Simulation summary

Within BLYP, FeCu3Co4Mn4Ni4 (I4mm) (remark: another spin order may be lower) is found to have a net magnetic moment per formula unit of 21.88 μB.